DFT results

1. Ag2Au8Bi (space group C2/m): r²SCAN average atomic basin volume of silver from Bader analysis 17.1 Å^3, average atomic basin volume of gold from Bader analysis 19.6 Å^3, average atomic basin volume of bismuth from Bader analysis 22.6 Å^3
2. Sc-Zn-Al compound Sc₁₁Zn₄Al₉ (space group Cmmm, no. 65): r²SCAN average atomic basin volume of scandium from Bader analysis 12.5 Å^3, average atomic basin volume of zinc from Bader analysis 22.8 Å^3, average atomic basin volume of aluminum from Bader analysis 24.7 Å^3
3. Zr-Zn-Ga compound ZrZnGa (space group P-6m2, no. 187): r²SCAN average atomic basin volume of zirconium from Bader analysis 15.6 Å^3, average atomic basin volume of zinc from Bader analysis 16.8 Å^3, average atomic basin volume of gallium from Bader analysis 18.8 Å^3
4. SrAgScTe₂Se (space group Cmcm, no. 63): r²SCAN+rVV10 average atomic basin volume of silver from Bader analysis 20.4 Å^3, average atomic basin volume of strontium from Bader analysis 19.9 Å^3, average atomic basin volume of scandium from Bader analysis 12.0 Å^3, average atomic basin volume of tellurium from Bader analysis 39.6 Å^3, average atomic basin volume of selenium from Bader analysis 30.1 Å^3